SevenNet-l3i5+D3(BJ) (machine-learned potential) gives InS (indium(II) sulfide) in R3m, rhombohedral a volume of the unit cell (hexagonal axes, Z = 6) of 320.6 Å³. r2SCAN predicts that Cr1 Li2 N12 Ti9 in Cmmm, orthorhombic has a volume of the conventional unit cell (48 atoms) of 445.0 Å³. r2SCAN predicts that Zr2Ni3P3 in Pnma has a conventional cell volume of 445.1 Å³, a number of atoms in the cell of 32 and a volume per atom of 13.91 Å³. r2SCAN predicts that GaAlO2 in R-3m has a cell volume (hexagonal axes) of 123.6 Å³, a number of formula units Z of 3 and a volume per atom of 10.30 Å³.